Calculated properties

Q: What does DFT-r2SCAN give for SeZn [R3m]?
A: The elastic modulus c11 is 108 GPa, the elastic modulus c12 is 48.8 GPa, the elastic modulus c13 is 37.1 GPa, the elastic modulus c33 is 125 GPa, the elastic modulus c44 is 25.1 GPa and the elastic modulus c14 is 3.4 GPa.

Q: What does DFT-r2SCAN give for NiSb2Ti5 [I4/mcm]?
A: The local magnetic moment on Ni is 0.36 μ_B.

Task: estimate the DFT-HSE06 result for a defect pair of Zr at the In position and C at the O position in bixbyite In2O3 [Ia-3] (remark: C_O–Zr_In(+7) may not be converged; C_O(+6) may not be converged).
Answer: binding energy Eb (> 0 is attractive) for C_O•••••• + Zr_In• → (C_O-Zr_In)••••••• -2.27 eV

Q: What does DFT-HSE06 give for TeSe2 [C2]?
A: The calculated smallest direct gap is 1.25 eV, the calculated band gap with SOC is 1.08 eV and the calculated min. direct gap (incl. SOC) is 1.10 eV.

Q: What does r2SCAN+D3(BJ) give for Mg6NTl2 [Fm-3m]?
A: The cell volume per atom is 18.7 Å³/atom.

Task: estimate the r2SCAN+U result for KO9U3 [Cmmm].
Answer: cell volume per atom 18.1 Å³/atom

Q: What does DFT-r2SCAN give for AsSeTi [Immm]?
A: The intraband plasma frequency is 1.44 eV, the root-mean-square Fermi velocity is 3.05 ×10⁵ m/s, the interconnect figure of merit ρλ is 84.8 ×10⁻¹⁶ Ω m², the minimum plasma energy ħω_p is 0.76 eV, the plasma frequency along the direction where it is highest is 2.06 eV and the ρλ product along the best axis is 45.0 ×10⁻¹⁶ Ω m².

Q: What does WC give for La4Sc [R-3m] (at 1 GPa)?
A: The calculated band-gap energy is 0.00 eV.